Simulation summary

With DFT-r2SCAN, we obtain for SbP$_2$O$_7$ (space group Pna2$_1$, no. 33) a hole mass (along c) of 7.4 m_e, a hole mass (along a) of 13 m_e and a hole mass (along b) of 19 m_e.